DFT results

| formula | space group | theory | result |
|---|---|---|---|
| FeRhAu2 | P4mm | r2SCAN | electrons per atom (filled shells, Fe 3d) 6.5; band centre from the Fermi level (filled shells, Fe 3d) -3.59 eV; electrons per atom (filled shells, Rh 4d) 8.4; band centre from the Fermi level (filled shells, Rh 4d) -2.48 eV; electrons per atom (filled shells, Au 5d) 9.7; band centre from the Fermi level (filled shells, Au 5d) -4.47 eV |
| CsNpO8S2 | P21/c, monoclinic | r2SCAN+U | electrons per atom (filled shells, S 3p) 1.2; band centre from the valence band top (filled shells, S 3p) -8.30 eV; electrons per atom (filled shells, O 2p) 4.8; band centre from the valence band top (filled shells, O 2p) -5.00 eV |
| K2VO2F3 | Pnma | r2SCAN | electrons per atom (filled shells, K 3p) 6.0; band centre from the valence band top (filled shells, K 3p) -10.93 eV; electrons per atom (filled shells, V 3d) 2.9; band centre from the valence band top (filled shells, V 3d) -3.18 eV; electrons per atom (filled shells, O 2p) 4.7; band centre from the valence band top (filled shells, O 2p) -1.74 eV |
| C11H8O3 | P-1, triclinic | r2SCAN+rVV10 | electrons per atom (filled shells, C 2p) 2.7; band centre from the valence band top (filled shells, C 2p) -4.95 eV; electrons per atom (filled shells, H 1s) 0.7; band centre from the valence band top (filled shells, H 1s) -5.44 eV; electrons per atom (filled shells, O 2p) 4.4; band centre from the valence band top (filled shells, O 2p) -3.79 eV |
| Gd3O7Ta | P-1, triclinic | r2SCAN | electrons per atom (filled shells, Gd 5d) 1.2; band centre from the valence band top (filled shells, Gd 5d) -2.53 eV; electrons per atom (filled shells, Gd 4f) 7.1; band centre from the valence band top (filled shells, Gd 4f) -2.24 eV; electrons per atom (filled shells, Ta 5d) 2.3; band centre from the valence band top (filled shells, Ta 5d) -3.89 eV |
| Ga2V6Zn | P-1, triclinic | r2SCAN | electrons per atom (filled shells, Ga 4p) 2.6; band centre from the Fermi level (filled shells, Ga 4p) -3.54 eV |
| At3Cs2K | P-3m1, trigonal | r2SCAN+rVV10 | electrons per atom (filled shells, Cs 5p) 6.0; band centre from the valence band top (filled shells, Cs 5p) -7.28 eV; electrons per atom (filled shells, K 3p) 6.0; band centre from the valence band top (filled shells, K 3p) -12.62 eV; electrons per atom (filled shells, At 6p) 5.7; band centre from the valence band top (filled shells, At 6p) -0.47 eV |
| FeNbTe4 | Pmn21, orthorhombic | r2SCAN+rVV10 | electrons per atom (filled shells, Te 5p) 4.2; band centre from the Fermi level (filled shells, Te 5p) -3.19 eV |
| C16H12Cl4N2O2 | C2/c | r2SCAN+rVV10 | electrons per atom (filled shells, C 2p) 2.6; band centre from the valence band top (filled shells, C 2p) -5.70 eV; electrons per atom (filled shells, H 1s) 0.6; band centre from the valence band top (filled shells, H 1s) -6.60 eV; electrons per atom (filled shells, O 2p) 4.7; band centre from the valence band top (filled shells, O 2p) -3.35 eV |
| NbS2Se2Tl3 | Fmm2, orthorhombic | r2SCAN+rVV10 | electrons per atom (filled shells, Tl 6s) 1.9; band centre from the valence band top (filled shells, Tl 6s) -4.22 eV; electrons per atom (filled shells, Tl 6p) 1.0; electrons per atom (filled shells, Nb 4d) 3.9; electrons per atom (filled shells, Se 4p) 4.4; band centre from the valence band top (filled shells, Se 4p) -1.87 eV |
| Rb2UBrCl6 | P1 | r2SCAN+U | electrons per atom (filled shells, Rb 4p) 6.0; band centre from the valence band top (filled shells, Rb 4p) -9.96 eV; electrons per atom (filled shells, U 6d) 2.5; electrons per atom (filled shells, U 5f) 2.6; band centre from the valence band top (filled shells, U 5f) -2.42 eV; electrons per atom (filled shells, Br 4p) 5.8 |
| Cs2Sc2PaTe6 | C2/m | r2SCAN+rVV10 | electrons per atom (filled shells, Te 5s) 1.7; band centre from the valence band top (filled shells, Te 5s) -11.05 eV; electrons per atom (filled shells, Te 5p) 4.7; band centre from the valence band top (filled shells, Te 5p) -2.56 eV |